DFT results

- Rh2PdInB (P4/mmm): r2SCAN principal component of the electric field gradient at the rhodium site 3.44 ×10²¹ V/m², EFG asymmetry parameter η at the Rh site 0.88, principal component of the electric field gradient at the palladium site -3.30 ×10²¹ V/m², EFG asymmetry parameter η at the Pd site 0.00, Pd NQCC (absolute value) 52.7 MHz, maximum palladium nuclear quadrupole resonance (NQR) frequency 15.8 MHz
- CuAl(Te0.75Se0.25)2 (I-42d, No. 122), substitutionally disordered alloy: HSE06 calculated SOC-corrected band gap 1.89 eV, calculated bowing parameter b of the energy gap 1.49 eV
- YCuAuSi2 (I-4m2, No. 119): r2SCAN formation energy per atom -0.63 eV/atom
- ZnLaPt2Al2 (P-3m1), on the lattice of MgLaPt2Al2: r2SCAN+SOC density of states within about 0.2 eV of the Fermi energy 0.437 states/eV per atom
- Ag2Zn3Al3 (C2/m, No. 12): r2SCAN width of the hyperbolic frequency range 0.00 eV, mean imaginary dielectric constant ε₂ due to interband transitions at wavelengths of 800 to 2500 nm 56
- RhPd2Au (R-3m, No. 166): r2SCAN elastic tensor component C11 282 GPa, elastic tensor component C12 138 GPa, elastic tensor component C13 129 GPa, elastic tensor component C33 293 GPa, elastic tensor component C44 54.1 GPa, elastic tensor component C14 20.8 GPa
- Ba2BiTeO6 (Fm-3m, No. 225): r2SCAN NN Te–O separation 2.04 angstrom, NN Bi–O separation 2.30 angstrom, NN Ba–O separation 3.07 angstrom
- MgPdPtPb (Cmcm): PBEsol modulus of elasticity in shear 37 GPa, E-modulus 100 GPa